Simulation summary

When Au2 Ni1 Ta1 (No. 99) is calculated with DFT (r2SCAN), the ρ × λ (worst axis) is 14.4 ×10⁻¹⁶ Ω m².
We ran r2SCAN+rVV10 on As5 Sb1 Y7 (No. 63) and found that its ρ × λ (worst axis) is 108 ×10⁻¹⁶ Ω m².
When Co1 Ga4 Ni2 Y1 (No. 166) is calculated with DFT (r2SCAN), the ρ × λ (worst axis) is 35.1 ×10⁻¹⁶ Ω m².
When Pd9 Sc2 Ti1 (No. 123) is calculated with DFT (r2SCAN), the ρ × λ (worst axis) is 18.3 ×10⁻¹⁶ Ω m².
When Ag3 Hf2 Ni1 (No. 99) is calculated with DFT (r2SCAN), the ρ × λ (worst axis) is 143 ×10⁻¹⁶ Ω m².
We ran DFT (r2SCAN) on Bi2 Ir1 Sc6 (No. 189) and found that its ρ × λ (worst axis) is 77.6 ×10⁻¹⁶ Ω m² and its transport spin polarization is 72 %.
We ran DFT (r2SCAN) on Co8 Fe4 Ga3 Si1 (No. 166) and found that its ρ × λ (worst axis) is 15.5 ×10⁻¹⁶ Ω m² and its transport spin polarization is 99 %.
We ran DFT (r2SCAN) on Au2 Cu4 Ni1 (No. 139) and found that its ρ × λ (worst axis) is 10.7 ×10⁻¹⁶ Ω m².
When KCl2F8 (I422) is calculated with DFT (r2SCAN), the ρ × λ (worst axis) is 338 ×10⁻¹⁶ Ω m² and the transport spin polarization is -100 %.
We ran DFT (r2SCAN) on Pd4 Sc4 Y3 (No. 71) and found that its ρ × λ (worst axis) is 53.7 ×10⁻¹⁶ Ω m².
We ran DFT (r2SCAN) on C1 Ta1 Ti1 (No. 156) and found that its ρ × λ (worst axis) is 12.4 ×10⁻¹⁶ Ω m² and its transport spin polarization is -5 %.
When Pd2 Sr2 Zn1 (No. 71) is calculated with DFT (r2SCAN), the ρ × λ (worst axis) is 21.0 ×10⁻¹⁶ Ω m².
We ran DFT (r2SCAN) on Ge1 Si1 Ti2 (No. 11) and found that its ρ × λ (worst axis) is 41.8 ×10⁻¹⁶ Ω m².
We ran DFT (r2SCAN) on Nb2 Si2 Ta1 (No. 127) and found that its ρ × λ (worst axis) is 17.0 ×10⁻¹⁶ Ω m².
We ran DFT (r2SCAN) on Cu1 Pd1 Ta3 (No. 107) and found that its ρ × λ (worst axis) is 38.6 ×10⁻¹⁶ Ω m².
When Ga3 Rh2 Ru1 (No. 164) is calculated with DFT (r2SCAN), the ρ × λ (worst axis) is 21.0 ×10⁻¹⁶ Ω m².
When Fe1 Ni3 Pt2 (No. 69) is calculated with DFT (r2SCAN), the ρ × λ (worst axis) is 16.8 ×10⁻¹⁶ Ω m² and the transport spin polarization is 66 %.
When Al2 Nb1 Ti5 (No. 139) is calculated with DFT (r2SCAN), the ρ × λ (worst axis) is 49.0 ×10⁻¹⁶ Ω m².
We ran DFT (r2SCAN) on Pd3 Pt12 Ru1 (No. 123) and found that its ρ × λ (worst axis) is 9.38 ×10⁻¹⁶ Ω m² and its transport spin polarization is 17 %.
When Fe1 Pd5 Pt2 (No. 55) is calculated with DFT (r2SCAN), the ρ × λ (worst axis) is 13.2 ×10⁻¹⁶ Ω m² and the transport spin polarization is 48 %.
When Al1 Mn8 Nb2 Ta1 (No. 156) is calculated with DFT (r2SCAN), the ρ × λ (worst axis) is 58.2 ×10⁻¹⁶ Ω m².
When As1 F12 Rb6 (No. 148) is calculated with DFT (r2SCAN), the ρ × λ (worst axis) is 232 ×10⁻¹⁶ Ω m² and the transport spin polarization is -100 %.
When TbPtIn (P-62m) is calculated with DFT (r2SCAN), the ρ × λ (worst axis) is 23.8 ×10⁻¹⁶ Ω m².
When Au6 Hf1 Zr2 (No. 12) is calculated with DFT (r2SCAN), the ρ × λ (worst axis) is 26.7 ×10⁻¹⁶ Ω m².